| crystal | space group | system | method | remark | result |
|---|---|---|---|---|---|
| La6Ru2Pd | C2/m | - | r²SCAN | - | absorption of a small sphere in water (400 to 700 nm) 15 μm²/μm³; absorption of a small sphere in water (700 to 1350 nm) 6.6 μm²/μm³ |
| Pd7Au2O10 | P-1 | (112) facet | r²SCAN | - | surface energy 1.07 J/m2 |
| Cs3Ce2TbS6 | C2/m | - | r2SCAN+rVV10 | - | net moment without the 4f moments of Tb 0.00 μB per formula unit |
| KMnCl3 | P4/mbm | (100) surface, 6.9 Å film | PBEsol+DMFT | not the ground state | largest lasting moment of a d shell in the paramagnet 4.865 μB; largest instantaneous moment of a d shell 4.878 μB |
| HfPt6In | P4/mmm | - | r²SCAN | - | electrons per atom (filled shells, In 5p) 2.1; band centre from the Fermi level (filled shells, In 5p) -4.75 eV |
| yellow-phase CsPbI3 | - | - | r2SCAN+D3 | - | theoretical band gap 2.87 eV |
| ZnPtIrO6 | P-31c | - | r²SCAN | - | mean on site force constant (Zn) 79 N/m; mean on site force constant (Pt) 649 N/m; mean on site force constant (Ir) 673 N/m; mean on site force constant (O) 236 N/m |
| TiTaWRh | P4mm | - | r²SCAN | - | elastic constant (C11) 323 GPa; elastic constant (C12) 217 GPa; elastic constant (C13) 147 GPa; elastic constant (C33) 373 GPa; elastic constant (C44) 61.0 GPa; elastic constant (C66) 57.7 GPa |
| Hf3Zr2In | Cmmm | - | r²SCAN | metallic, and in good metals electrons carry most of the heat | bulk over shear modulus 2.27; longitudinal sound speed 3.96 km/s; transverse sound speed 2.09 km/s; mean sound speed 2.33 km/s; Debye temperature 247 K; minimum lattice thermal conductivity 0.57 W/(m K) |
| CuAl3As2Se2 | P-4m2 | - | r²SCAN | - | bulk modulus 74 GPa |
| Cu3NiF6 | P-1 | - | r2SCAN+U | - | bulk modulus 41 GPa |
| C10H12N2O3S | P-1 | - | r2SCAN+rVV10 | - | electron mass (at 5° from a) 3.8 m_e; electron mass (at 7° from the normal to the ab plane) 23 m_e |
| Ti4Ir3 | I4/mmm | double counting: fixed, bands: pbesol, kelvin: 600 | PBEsol+DMFT at 600 K with a fixed double counting | - | magnetic ions' share of the states at the poorer edge of the gap by DMFT, taken as 0 if there is no gap or a wide band sets it 0.00 % |
| rhombohedral aluminum fluoride (10-11)/rhombohedral Ba3As2O8 (0001) stack | - | - | r2SCAN+rVV10 with HSE06 band edges | - | valence offset (film less substrate) -8.14 eV; conduction offset (film less substrate) -3.67 eV |
| ordered Ba0.5Sr0.5AgP | P-3m1 | - | PET-OMAD-S (machine-learned potential) | - | lowest optical phonon at the zone centre (negative if imaginary) 76.29 cm⁻¹ |
| BaSrMgSbAs | Cmc21 | - | r2SCAN+rVV10 | - | energy above hull 80 meV/atom; cohesive energy 3.52 eV/atom; density 4.46 g/cm³; formation energy with spin-orbit coupling -1.155 eV/atom |